Calculated properties

Within learned potential, on a structure that it relaxed and DFT didn't, a (11-1)-oriented surface of iron iridium boride Fe9Ir3B4 (Pm, No. 6) (slab: large) is found to have an adsorption energy of H by a learned potential, on a structure that it relaxed and DFT didn't of -0.71 eV, an adsorption energy of CO by a learned potential, on a structure that it relaxed and DFT didn't of -1.928 eV and an adsorption energy of H less that of CO by a learned potential, on a structure that it relaxed and DFT didn't of 1.22 eV.